DD-RSH-CAM gives the point defect Li_Sr in GaSr3N3 [#176] a transition level above valence band (0/-1) of 0.91 eV and a transition level below conduction band (0/-1) of 0.83 eV.
r²SCAN predicts that Cu2MoO5 [C2/m] has an electron mass (at 19° from the normal to the bc plane) of 6.2 m_e, an electron mass (along b) of 7.0 m_e and an electron mass (at 19° from c) of 11 m_e.
r²SCAN predicts that SrMg2Ag3 [P6/mmm] has an electrons per atom (filled shells, Ag 4d) of 9.9 and a band centre from the Fermi level (filled shells, Ag 4d) of -5.06 eV.
rVV10 predicts that tricarbon disulfide [#64] (at 2 GPa) (remark: without LO-TO splitting) has a highest zone-center phonon of 2126 cm-1.
HSE predicts that the CuGaTe2 (110)/InAs (110) heterojunction has a valence offset (film less substrate) of 0.31 eV.
r2SCAN+rVV10 gives Fm-3m KCl(100) on I-42d CaGeN2(100) a work of separation of 0.573 J/m², a shortest distance across of 2.64 Å and an interface dipole of -1.14 eV.
r2SCAN with HSE06 band edges predicts that a substitutional Nd impurity at the Pb site in PbB4O7 (lead tetraborate) [No. 31] (remark: further charges may be stable) has an emission width at 300 K (hole capture at charge 0) of 0.66 eV.
G0W0@r2SCAN gives CuPdHf [#107] a lifetime of electrons at 2 eV by G0W0 of 8.0 fs, an inelastic mean free path of electrons at 2 eV by G0W0 of 2.6 nm, an inelastic mean free path of electrons at 5 eV by G0W0 of 0.6 nm, a lifetime of holes at 2 eV by G0W0 of 10.8 fs and an inelastic mean free path of holes at 2 eV by G0W0 of 2.5 nm.